| formula | symmetry | functional | elastic constant C33 [GPa] | elastic constant C44 [GPa] | elastic constant C66 [GPa] | expt. |
|---|---|---|---|---|---|---|
| cubic HgTe | F-43m, No. 216 | AM05 | 50.3 | 21.9 | 21.9 | C44 20.4 GPa (single crystal, 290 K) |